Calculated properties

formula  space group  functional  result
CuRh  P-6m2, no. 187  PBEsol  volume of the unit cell (2 atoms) 25.42 Å³
Tl4SiO4  P213, no. 198  r2SCAN  unit cell volume (36 atoms) 762.1 Å³
HfSiC2  P-4m2, no. 115  SCAN  unit cell volume (Z = 1) 51.94 Å³
Ca2ZnSn3  P63/mmc  r2SCAN  volume of the unit cell 331.2 Å³; number of formula units Z 2; volume per atom 27.60 Å³
SnSiGe2  Fmm2, no. 42  PBEsol  unit cell volume 418.9 Å³; number of formula units Z 4; volume per atom 26.18 Å³
ZnTe  P3m1, no. 156  PET-OMAD-S (machine-learned potential)  unit cell volume 448.2 Å³; number of atoms in the cell 16
Pt3OsSi4  Pm, no. 6  r2SCAN  conventional cell volume 118.4 Å³; number of formula units Z 1
Ta2Al2BeO9  Cc, no. 9  r2SCAN  unit cell volume 560.6 Å³; number of formula units Z 4
ScY4Sb5  I4/m, no. 87  r2SCAN  unit cell volume (20 atoms) 581.1 Å³
PdPtGa  Pnma  r2SCAN  volume of the unit cell (12 atoms) 176.5 Å³
BeAl2SiO6  P21/c  r2SCAN  unit cell volume 340.8 Å³; number of atoms in the cell 40
Cu2CsS2  I4/mmm, no. 139  r2SCAN+rVV10  cell volume (10 atoms) 210.4 Å³